Computed values

At the Boltzmann equation in the hybrid HSE06, with Na's mass set to 137 level, GaNaO4Pt in Imma (temperature: 300, mass of: Na, mass: 137.0) shows a κ_C/(κ_P + κ_C) at T = 300 K (phonon BTE, HSE06, mass substitution on one element) of 2.10 %, a Γ_4ph/Γ_total of heat-carrying modes (300 K, BTE, HSE06, modified mass for one element) of 5.1 %, a Λ_50% of κ_L accumulation (300 K, BTE, HSE06, one element's mass changed) of 79.5 nm, a κ_lat(300 K) along the a axis from the BTE with HSE06 force constants and mass substitution on one element of 11.12 W/mK, a lattice thermal conductivity along the b axis at 300 K from the Boltzmann transport equation in HSE06 with the atomic mass of one element changed of 14.74 W/mK and a c-axis lattice thermal conductivity κ_l at T = 300 K from Boltzmann transport with the HSE06 hybrid functional and a modified mass for one element of 11.21 W/mK.